| Formula | Symmetry | Case | Method | Remark | Result |
|---|---|---|---|---|---|
| baddeleyite (ZrO₂) | - | Ge_Zr–Hf_Zr center | r2SCAN | - | pairing energy (isolated defects minus complex) for Ge_Zr• + Hf_Zr× → (Ge_Zr–Hf_Zr)• 0.03 eV; pairing energy (isolated defects minus complex) for Ge_Zr× + Hf_Zr× → (Ge_Zr–Hf_Zr)× 0.01 eV; pairing energy (isolated defects minus complex) for Ge_Zr′′ + Hf_Zr× → (Ge_Zr–Hf_Zr)′′ 0.02 eV |
| m-HfO₂ | - | Al_Hf–Al_Hf center | PBE0 | - | pairing energy (isolated defects minus complex) for Al_Hf× + Al_Hf× → (Al_Hf–Al_Hf)× 1.85 eV; pairing energy (isolated defects minus complex) for Al_Hf′ + Al_Hf′ → (Al_Hf–Al_Hf)′′ -0.02 eV |
| hexagonal La₂O₃ | P3̄m1, #164 | F_O–Zr_La center | HSE06 | a level of Zr_La(0) may be missing | pairing energy (isolated defects minus complex) for F_O• + Zr_La× → (F_O–Zr_La)• 0.21 eV |